Computed values

| Crystal | Symmetry | System | Method | Remark | Result |
|---|---|---|---|---|---|
| GaP2O6F | C2/c | - | r²SCAN | - | density 3.21 g/cm3 |
| monoclinic GeSb₄S₇ | No. 11 | antisite Sb on the Ge sublattice, in the growth environment that most promotes this defect | r²SCAN+rVV10 with HSE06 band edges | - | formation energy E_f of the defect with charge +1 for a Fermi level at the top of the valence band -1.03 eV; formation energy E_f of the defect with charge -1 for a Fermi level at the top of the valence band 1.89 eV |
| trigonal YFe₃(BO₃)₄ | No. 152 | - | HSE | - | largest absolute integrated magnetization in any Fe atomic sphere 4.08 μ_B |
| Fd-3m LaRu2(110) on P6/mmm Li3N(10-10) | - | - | r²SCAN+rVV10 | this method failed a lab check: work of separation | work of separation 1.82 J/m² |
| CoSe | - | nanosheet, parallel bilayer, Se-on-Se stacking | r²SCAN+rVV10 | - | N(E) within ~0.2 eV of E_F 0.858 states/eV per atom; binding energy per unit area between the two layers 0.312 J/m² |
| hexagonal TmCuPb | No. 186 | - | r²SCAN + SOC | The undoped crystal's own electrons and holes change the coefficient by 10 μV/K or more up to 10²⁰ per cm³ at 300 K, up to 10²¹ at 600 K and up to 10²¹ at 900 K, and the second set's often at heavier doping and lower temperature too. Those values, of which some even have their sign reversed, hang on the overlap, and on giving electrons and holes the same relaxation time. r2SCAN can close a real gap. In the DFT code and without spin-orbit coupling, HSE06 gives these bands no gap | Seebeck tensor component S_aa at 300 K without doping -14 μV K⁻¹; Seebeck tensor component S_aa at 600 K without doping -26 μV K⁻¹; Seebeck tensor component S_aa at 900 K without doping -34 μV K⁻¹; intrinsic Seebeck coefficient along the c axis at 300 K -14 μV K⁻¹; intrinsic Seebeck coefficient along the c axis at 600 K -25 μV K⁻¹; intrinsic Seebeck coefficient along the c axis at 900 K -30 μV K⁻¹ |
| trigonal CdBi₂ | No. 164 | - | vdW-DF2 | - | lowest q = 0 optical phonon frequency ν_opt (minus sign if imaginary) 56.82 cm^-1 |
| Rb3U2PuO9 | P3m1 | - | r²SCAN+U | - | unsigned on-site spin magnetic moment (Pu, w/ SOC) 3.37 μ_B |
| K2LaSmSe4 | P2/m | - | r²SCAN+rVV10 | - | m_h* (∥ a) 0.67 m0; m_h* (∥ b) 0.71 m0; hole effective mass perpendicular to the ab plane 2.9 m0 |
| monoclinic Mn₂Nb₂O₇ | No. 12 | - | r²SCAN+U shifted to the HSE06 gap | - | photon energy hν at the 1 per micron onset of direct absorption 3.71 eV; calculated excess of the optical onset over the energy gap 0.15 eV; photon energy hν at the 10 per micron onset of direct absorption 3.75 eV; α_direct at λ = 589 nm 0.00 per μm; ideal solar conversion efficiency of a 0.5 micron thick PV cell without phonon-assisted absorption 0.5 % |
| orthorhombic Ca₂ZrO₄ | No. 55 | - | Meep, on r²SCAN with the gap of HSE06 | - | ER of the wire-grid polarizer (WGP) at 365 nm 0.0 dB; transmittance of the wire-grid polariser at a wavelength of 365 nm 96 % |
| orthorhombic V₄SiTe₄ | No. 55 | - | r²SCAN+rVV10 | - | vib. free energy (50 K) 37 meV/atom; vib. free energy (100 K) 33 meV/atom; vib. free energy (200 K) 15 meV/atom; vib. free energy (298 K) -13 meV/atom; vib. free energy (600 K) -140 meV/atom; vib. free energy (1000 K) -368 meV/atom |
| trigonal Ba₃TiSn₂O₉ | No. 164 | electrons in the conduction band | HSE06 + SOC | - | Seebeck coefficient S at T = 900 K and doping concentration 1e+18 cm⁻³ -568 μV K⁻¹; Seebeck coefficient S at T = 900 K and doping concentration 1e+19 cm⁻³ -373 μV K⁻¹; Seebeck coefficient S at T = 900 K and doping concentration 1e+20 cm⁻³ -203 μV K⁻¹; Seebeck coefficient S at T = 900 K and doping concentration 1e+21 cm⁻³ -122 μV K⁻¹ |
| cubic ordered Na₀.₂₅Li₀.₇₅TaO₃ | No. 204 | - | GGA-PBEsol | - | lowest q = 0 optical phonon frequency ν_opt (minus sign if imaginary) 62.45 cm^-1; orientationally averaged electronic relative permittivity ε_r,∞ 5.526; zero-frequency electronic refractive index (directional average) 2.351; birefringence (n_e − n_o) 0.000 |
| hexagonal LuNiAl | No. 189 | - | r²SCAN | - | position of the reflectivity dip 670 nm; R at the reflectance dip 48 % |
| cubic Cs₂LiFe(CN)₆ | No. 225 | - | r²SCAN | - | EFG asymmetry parameter η at the Fe site 0.00; main component V_zz of the EFG tensor at C -5.62 ×10²¹ V/m²; EFG asymmetry parameter η at the C site 0.00; main component V_zz of the EFG tensor at N -8.14 ×10²¹ V/m²; EFG asymmetry parameter η at the N site 0.16; abs(C_Q) for N 4.03 MHz |
| orthorhombic Zr₄SiN₂ | No. 63 | - | r²SCAN | - | CIE L* 76; a* (CIELAB colour) 1; CIELAB yellow-blue coordinate b* 8; C* (CIELAB color) 8 |
| rhombohedral Mn₇F₁₆ | No. 148 | - | r²SCAN+U | - | volume per atom 13.6 Å³ per atom |
| cubic Au₄Pb₄BiSb₃ | No. 215 | - | SCAN | doubtful: it includes the strain energy of another functional's geometry | AuPbSb–AuPbBi mixing energy (F-43m endmembers as reference) -1.134 meV/atom |
| tetragonal La₂Ni₃ZnSi₄ | No. 115 | - | r²SCAN | - | Ni–Si nearest-neighbor distance 2.35 angstrom; Zn–Si nearest-neighbor distance 2.46 angstrom; La–Si nearest-neighbor distance 3.12 angstrom |
| tetragonal Sc₂MgNb | No. 123 | - | r²SCAN | - | reflectance at 450 nm 55 %; reflectance at 550 nm 56 %; reflectance at 633 nm 62 %; reflectance at 650 nm 61 % |
| Cu3Zn4 | P63/m | - | r²SCAN | - | width of the hyperbolic region 0.00 eV; average interband contribution to Im(ε) in the 800–2500 nm range 23 |
| Ge/Si₀.₃₇₅Ge₀.₅₃₁₂₅Sn₀.₀₉₃₇₅ heterostructure on a (110) Ge substrate | - | - | HSE06 + SOC | - | conduction-band offset (second layer minus the first layer) -0.056 eV; valence-band offset (first layer minus the second layer) 0.137 eV; calculated band gap E_g of the first layer 0.716 eV; calculated band gap E_g of the second layer 0.797 eV |
| monoclinic Ni₃AlZn₂Ga | No. 12 | ε_biax = -1.6% in the (010) plane | vdW-DF-cx | - | calculated bandgap 0.00 eV |
| orthorhombic ordered Mg₀.₅Zn₀.₅S | No. 33 | - | r²SCANh | - | formation energy per atom -1.34 eV atom⁻¹ |
| cubic YPt₃(110) on an orthorhombic AlInN₂(100) [wurtzite (11-20)] substrate | - | - | r²SCAN+rVV10 | - | shortest nearest-neighbor distance across the interface 2.04 angstrom; interfacial dipole 0.03 eV |
| tetragonal BaAu₂GaGe | No. 119 | - | r²SCAN | - | CIE L* 81; a* (CIELAB colour) 4; CIELAB yellow-blue coordinate b* -5; C* (CIELAB color) 6 |
| orthorhombic SrNiC₂ | No. 38 | - | r²SCAN | - | maximum polar LO phonon wavenumber 1519 cm^-1 |
| trigonal ordered Zr₁.₅Ti₀.₅CSe | No. 156 | - | r²SCAN | - | reflectance at 450 nm 33 %; reflectance at 550 nm 39 %; reflectance at 633 nm 48 %; reflectance at 650 nm 49 % |
| tetragonal Fe₂Ni₅Al | No. 139 | - | r²SCAN | - | magnetic moment 0.99 μB per atom |
| tetragonal Ti₂CuGe | No. 123 | - | HSE12s | - | compression modulus 138 GPa |
| tetragonal CrMnAs | No. 129 | - | r²SCAN | - | compression modulus 73 GPa |